Computed values

When MgCu₂Al₅ (#71) is calculated with r²SCAN, the width of hyperbolic range is 0.00 eV and the mean interband ε2 from 800 to 2500 nm is 72.
We ran r²SCAN on B1 ZrN and found that its elastic constant C33 is 555 GPa, its elastic constant C44 is 125 GPa and its elastic constant C66 is 125 GPa. In the lab, it shows a C44 of 138 GPa (rock salt).